β-cristobalite silica in I-42d; DFT-r2SCAN; density: 2.215 g/cm^3; mean NN distance: 1.613 Å; a: 4.960 Å; c-axis lattice parameter: 7.324 Å; avg. distance from O to its 2 NNs: 1.613 Å; vs observed: a = 5.07, c = 7.17 Å (β-cristobalite); SiO2 (α): density 2.6 g/cm³
Al3Ni4Mn in Im-3m; DFT-r2SCAN; density: 6.50 g/cm^3; E_hull (compound itself excluded from the hull): 22 meV per atom; cohesive energy of the solid: 4.64 eV atom⁻¹; Fermi-level density of states: 0.37 per eV per atom